Computed values

Compound & Space group & Theory & Remark & Result \\
\hline
V2Mo5 & C2/m & r2SCAN & - & energy above hull 2 meV/atom; cohesive energy 5.47 eV/atom; states at Fermi level 0.52 per eV per atom; unenhanced Sommerfeld coefficient 8.61 mJ/(mol K²); density 9.26 g/cm³ \\
rhombohedral SrAg$_{9}$Sn$_{2}$ & R$\bar{3}$m, No. 166 & r2SCAN & - & energy above hull 105 meV/atom; cohesive energy 2.90 eV/atom; states at Fermi level 0.28 per eV per atom; unenhanced Sommerfeld coefficient 7.9 mJ/(mol K²); density 8.63 g/cm³; formation energy with spin-orbit coupling -0.053 eV/atom \\
orthorhombic LaCo$_{2}$Zn$_{3}$ & Pmma, No. 51 & r2SCAN & - & energy above hull 134 meV/atom; cohesive energy 3.09 eV/atom; states at Fermi level 0.48 per eV per atom; unenhanced Sommerfeld coefficient 6.78 mJ/(mol K²); density 7.57 g/cm³ \\
amorphous Ta$_{0.69}$Ga$_{0.26}$Bi$_{0.05}$O$_{2.19}$ & - & r2SCAN+rVV10 & a learned potential made the glass & vibrational entropy at 300 K 2.47 k_B per atom; zero-point energy 71.0 meV/atom \\